Computed values

Ag<sub>2</sub>AuTa<sub>3</sub> in C2/m, no. 12 | WC (remark: doubtful: it includes the strain energy of another functional's geometry) | formation energy referenced to the P4/mmm phases of TaAu and TaAg: -10.80 meV per atom